Simulation summary

OsTb2B6 (Pbam, no. 55), 189Os Mössbauer spectroscopy
functional: r2SCAN
Os Mössbauer isomer shift with respect to the ¹⁸⁹Ir source: 0.08 mm/s

C14H19BrO4 (P21, no. 4)
functional: r2SCAN+rVV10
electron band mass: 5.90 m₀

HfZrO4 (Pc), F on O's site next to a vacancy of Zr, an ordered alloy
functional: PBE0
remark: F_O–v_Zr(+1) can rearrange into a lower defect; the host may rearrange around F_O–v_Zr(+1); F_O–v_Zr can rearrange into a lower defect; v_Zr(0) can rearrange into a lower defect; the host may rearrange around v_Zr(0); v_Zr can rearrange into a lower defect
pairing energy (F_O (q = +1) + V_Zr (q = 0) → (F_O-V_Zr) (q = +1), energy cost of separating the pair): 0.54 eV

Cr2F7 (Imma, no. 74)
functional: r2SCAN+U
E above hull: 26 meV atom⁻¹
ρ: 3.27 g cm⁻³

ZrPbK2S4 (P2/m, no. 10)
functional: HSE06
theoretical band-gap energy: 1.13 eV

(001) MgAg3F6 surface (P21/c, no. 14), Ag termination above F, from the bulk band edges
functional: r2SCAN
surface ionization potential (IP): 6.32 eV

MnBO3 (C2/c, no. 15)
functional: r2SCAN+U
slope of E_g versus pressure: -8.3 meV/GPa
theoretical hydrostatic deformation potential of the gap (dE_g/dlnV): 1.22 eV
theoretical direct-gap volume deformation potential a_V: 1.78 eV
slope of ln(magnetic moment) vs. ln(volume): 0.23
B: 147 GPa

AgCuCdGeS4 (Pmn21), random alloy
functional: HSE06
theoretical E_g^SOC: 1.60 eV
theoretical band gap bowing parameter: 0.44 eV

Ca8In2Ge (C2/m)
functional: r2SCAN
magnetic polarization J: 0.059 T
spin polarization at the Fermi level: 62 %

glassy 41Al2O3-29.9Li2O-29.1SiO2 (mol%)
functional: r2SCAN+rVV10
remark: a learned potential made the glass
mass density: 2.602 g cm⁻³
elastic modulus: 100.288 GPa
average cation coordination: 4.047
bond length (mean): 1.827 angstrom
formation energy per atom (E_form): -2.964 eV atom⁻¹

SnInNaSe4 (I-4, no. 82)
functional: r2SCAN+rVV10
E_f: -0.72 eV atom⁻¹

C12H12Br2CuN2O3 (P-1, no. 2)
functional: r2SCAN+rVV10
E above hull: 309 meV atom⁻¹
atomisation energy per atom: 4.74 eV atom⁻¹
ρ: 2.35 g cm⁻³

Sc2MnCoO6 (P21/c, no. 14)
functional: r2SCAN+U
conduction-band density-of-states effective mass: 5.6 m₀
effective density of states at the conduction band edge at 300 K: 3.3e+20 cm⁻³
ΔE to next CB (same spin): 0.00 eV
energy separation to the opposite-spin conduction band minimum: 0.70 eV
hole effective mass: 1.8 m₀
m*_DOS,h: 2.4 m₀

Ge/Si(111) interface
functional: HSE06
ΔE_v (Ge relative to Si): 0.95 eV
ΔE_c (Ge relative to Si): 0.35 eV

(0001) GeSb4Se7 surface (P-3m1, no. 164)
functional: r2SCAN+rVV10
surface formation energy: 0.16 J/m2

SrMgNiP2O8 (P-1, no. 2)
functional: r2SCAN+U
O rms displacement from equilibrium along a, ⟨u_a²⟩^(1/2), at 298 K: 0.087 angstrom
b-axis RMS displacement of O at 298 K: 0.098 angstrom
√⟨u_c²⟩ of O at 298 K: 0.093 angstrom

C7H7ClCoN2O4 (C2/c, no. 15)
functional: r2SCAN+rVV10
magnetic moment: 0.14 μB/atom

SrCd(SeO3)2 (P21/c)
functional: r2SCAN
Bader volume averaged over Sr sites: 17.1 Å³
Bader volume averaged over Cd sites: 15.9 Å³
Bader volume averaged over Se sites: 17.1 Å³
Bader volume averaged over O sites: 16.0 Å³

In3ZnSr (I4mm, no. 107)
functional: r2SCAN
color coordinate L*: 81
CIELAB a*: 3
CIE 1976 b* coordinate: -7
colour coordinate C* (CIELAB): 8

HfZrO (P3m1)
functional: r2SCAN
E_f: -1.94 eV atom⁻¹

SnPt12Hf3 (P4/mmm, no. 123)
functional: r2SCAN
unscreened Drude plasma frequency ħω_p: 1.66 eV
minimum principal-axis bare plasma energy ħω_p,min: 0.99 eV
ħω of the lowest plasmon: 13.43 eV
total solar absorptance of an opaque surface: 44 %
visible light transmittance of a 10 nm film: 13 %
spectral width of the indefinite-permittivity range: 0.00 eV

yttrium platinum borocarbide (I4/mmm, no. 139)
functional: r2SCAN+SOC
D(E) averaged from about 0.2 eV below to about 0.2 eV above E_F: 0.337 states/eV per atom

MgNb4O10 (P1), at 600 K
functional: r2SCAN
50% thermal conductivity accumulation frequency at 100 nm grain size: 78 cm⁻¹
90% thermal conductivity accumulation frequency at 100 nm grain size: 260 cm⁻¹

Fm-3m Ag (100) on a Cmcm InPO4 (011) substrate
functional: r2SCAN+rVV10
remark: this method failed a lab check: work of separation
work of interfacial separation: 1.08 J/m2

Ba2In4GaAl3 (P-4m2)
functional: r2SCAN
σ_abs/V for a small spherical nanoparticle in water at λ = 400–700 nm: 11 μm²/μm³
σ_abs/V for a small spherical nanoparticle in water at λ = 700–1350 nm: 4.7 μm²/μm³

NiCo2 (Immm, no. 71)
functional: HSE06
theoretical band-gap energy: 0.00 eV

ScRhZn4 (F-43m), +2.4% uniaxial strain along [001]
functional: HSE06
theoretical minimum direct energy gap: 0.841 eV

InMgSc2C (P4/mmm, no. 123)
functional: r2SCAN
product of resistivity and electron mean free path along the least favourable axis: 16.7 ×10⁻¹⁶ Ω m²

Bi14WO24 (P1)
functional: r2SCAN
electron band mass: 1.20 m₀

WLa3O7 (P21/m, no. 11)
functional: r2SCAN+U
ρ: 7.24 g cm⁻³

InAuPt6 (P4/mmm, no. 123)
functional: r2SCAN
unscreened Drude plasma frequency ħω_p: 5.74 eV
minimum principal-axis bare plasma energy ħω_p,min: 5.61 eV
ħω of the lowest plasmon: 23.83 eV
plasmonic quality factor −ε_1/ε_2 at 633 nm: 0.44
total solar absorptance of an opaque surface: 29 %
visible light transmittance of a 10 nm film: 21 %

Zn2NiSc3 (P4/mmm, no. 123)
functional: r2SCAN
Zn NQCC (absolute value): 0.283 MHz
highest NQR transition frequency for Zn: 0.085 MHz